First-principles data

According to r²SCAN, TmCo6Ge6 in No. 191 has a unit-cell volume (Z = 1) of 171.2 Å³. According to MACE-MPA-0 (machine-learned potential), In2PAs in No. 115 has a unit-cell volume of 112.3 Å³ and a number of formula units Z of 1. At the LDA level, Na2ZnO2 in No. 139 shows a cell volume (10 atoms) of 134.0 Å³. According to GGA-PBE, La2SbF2Cl in No. 99 has a conventional cell volume of 135.7 Å³, a number of atoms in the cell of 6 and a volume per atom of 22.61 Å³. At the r²SCAN level, BaPd2Ga in No. 166 shows a volume of the unit cell (hexagonal axes) of 283.6 Å³ and a number of formula units Z of 3. According to GGA-PBEsol, SrPtO3 in No. 182 has a volume of the conventional unit cell of 151.7 Å³ and a number of formula units Z of 2. At the MACE-MPA-0 (machine-learned potential) level, DyAg3Ga2 in No. 191 shows a cell volume V (6 atoms) of 118.7 Å³. At the MACE-MPA-0 (machine-learned potential) level, MoCr6Co in No. 187 shows a cell volume V of 97.99 Å³ and a number of atoms in the cell of 8. According to GGA-PBE, Ti5HfCN5 in No. 8 has a unit cell volume (24 atoms) of 242.3 Å³. At the GGA-PBEsol level, bcc iron shows a conventional cell volume (2 atoms) of 21.63 Å³ and a volume per atom of 10.81 Å³. At the r²SCAN level, Ba2CrTaSO5 in No. 107 (remark: not the ground state) shows a unit cell volume of 295.2 Å³ and a number of formula units Z of 2. According to PET-MAD-S 1.6 (machine-learned potential), In4N2PSb in No. 38 has a unit cell volume of 351.8 Å³ and a number of atoms in the cell of 16. At the BEEF-vdW level, ZrGa2 in P6/mmm shows a unit cell volume (3 atoms) of 54.35 Å³. At the PET-OMat-S (machine-learned potential) level, Ca3Ag2Zn2P4 in No. 164 shows a unit cell volume (Z = 1) of 227.0 Å³ and a volume per atom of 20.64 Å³. At the SevenNet-l3i5+D3(BJ) (machine-learned potential) level, C6H9AlF3NO in P21/c shows a unit cell volume (Z = 4) of 818.4 Å³. At the HSE level, η-manganese(II) nitride in No. 139 shows a unit-cell volume (Z = 2) of 112.7 Å³ and a volume per atom of 11.27 Å³. According to PET-OMat-S (machine-learned potential), In2AlGaB2P6 in No. 1 has a volume of the conventional unit cell (12 atoms) of 226.5 Å³ and a volume per atom of 18.87 Å³. At the r²SCAN level, BaSn2O5 in No. 12 shows a unit cell volume (48 atoms) of 712.3 Å³. At the vdW-DF-cx level, AuNi2InSb in No. 156 shows a unit-cell volume of 84.39 Å³, a number of atoms in the cell of 5 and a volume per atom of 16.88 Å³. According to r²SCAN, Mo3B4 in No. 71 has a unit cell volume of 134.4 Å³ and a number of atoms in the cell of 14. At the r²SCAN+rVV10 level, LiSrScTe3 in No. 63 shows a unit cell volume (24 atoms) of 679.7 Å³. According to r²SCAN, Ti3AsN2 in P63/mmc has a volume of the unit cell (Z = 2) of 139.9 Å³ and a volume per atom of 11.66 Å³. According to AM05, potassium hexahydridoplatinate in No. 225 has a unit cell volume of 544.3 Å³ and a number of atoms in the cell of 36. According to PET-MAD-S 1.6+D3(BJ) (machine-learned potential), fluorobenzoic acid in No. 4 has a unit cell volume of 289.1 Å³ and a number of formula units Z of 2. According to r²SCAN, cubic pyrochlore calcium pyroniobate has a volume of the conventional unit cell of 1136 Å³ and a number of formula units Z of 8. At the GGA-PBEsol level, FeCoNi2 in P4mm shows a unit-cell volume of 42.30 Å³, a number of formula units Z of 1 and a volume per atom of 10.57 Å³. According to r²SCAN+SOC, In2Ga3N4Sb in R3m has a cell volume V (hexagonal axes) of 496.5 Å³, a number of formula units Z of 3 and a volume per atom of 16.55 Å³. At the GGA-PBE level, V4WN5 in No. 187 shows a unit-cell volume of 90.00 Å³, a number of atoms in the cell of 10 and a volume per atom of 9.000 Å³. According to r²SCAN, LiRhS2 in No. 166 has a volume of the conventional unit cell (hexagonal axes) of 190.7 Å³ and a number of atoms in the cell of 12. According to HSEsol, BaIn2Se4 in No. 70 has a conventional cell volume (224 atoms) of 6879 Å³ and a volume per atom of 30.71 Å³. According to TPSS, TiV2C2 in R-3m has a volume of the conventional unit cell (hexagonal axes, Z = 3) of 158.6 Å³ and a volume per atom of 10.58 Å³. According to GGA-PBEsol, Zr2Nb3CrN6 in No. 156 has a conventional cell volume (12 atoms) of 126.6 Å³ and a volume per atom of 10.55 Å³.